Calculated properties

Pd5IrTe4 (#5), (100) facet / RPBE / DFT (RPBE) adsorption energy for H*: 0.00 eV